DFT results

PBEsol gives In$_{6}$Ga$_{2}$Te$_{6}$SeS in P1 a volume of the conventional unit cell (16 atoms) of 423.1 Å³.
LDA gives Zr2TiSe3Te3 in P3m1 a unit cell volume of 225.2 Å³ and a number of formula units Z of 1.
PBE gives CoGa$_{3}$ in Pnma a conventional cell volume (Z = 4) of 238.6 Å³ and a volume per atom of 14.91 Å³.
SCAN gives HgZnSeTe in Pmm2 a cell volume (4 atoms) of 113.3 Å³ and a volume per atom of 28.32 Å³.
r2SCAN predicts that FeSn$_{4}$ in P4/mmm has a volume of the unit cell (Z = 1) of 120.9 Å³.
GFN1-xTB (tight binding) gives TaMo3S8 in P-6m2 (remark: doubtful: it relaxed to a cell whose proportions differ from the given one's by over 8%) a conventional cell volume (12 atoms) of 211.7 Å³.
r2SCAN predicts that Ta4Nb3 in I4/mmm has a volume of the conventional unit cell of 252.6 Å³ and a number of atoms in the cell of 14.
PBEsol gives CrCo$_{3}$ in Pm$\bar{3}$m a volume of the conventional unit cell of 40.37 Å³, a number of formula units Z of 1 and a volume per atom of 10.09 Å³.
r2SCAN gives Ni$_{9}$Pt$_{2}$Sb in P$\bar{3}$m1 a cell volume (Z = 1) of 145.6 Å³.
r2SCAN gives LuCu$_{3}$S$_{3}$ in Cmc2$_{1}$ a unit cell volume (Z = 4) of 483.6 Å³.
r2SCAN gives PbCd$_{4}$Se$_{5}$ in R3m a unit-cell volume (hexagonal axes) of 923.6 Å³ and a number of formula units Z of 3.
PBEsol predicts that WCo$_{3}$ in R$\bar{3}$m has a cell volume (hexagonal axes) of 403.7 Å³ and a number of formula units Z of 9.
r2SCAN predicts that Ta$_{12}$Os$_{3}$Ru in I4/mmm has a volume of the unit cell of 541.7 Å³ and a number of atoms in the cell of 32.
PBE gives Ag$_{2}$CuSn in Pmm2 a volume of the unit cell (8 atoms) of 143.3 Å³.
PET-OMat-S (machine-learned potential) predicts that AgZnTe$_{2}$ in I$\bar{4}$2d has a conventional cell volume of 489.6 Å³, a number of atoms in the cell of 16 and a volume per atom of 30.60 Å³.
r2SCAN+U gives Ba$_{2}$LuFe$_{3}$O$_{8}$ in P4/mmm a cell volume V (Z = 1) of 180.3 Å³ and a volume per atom of 12.88 Å³.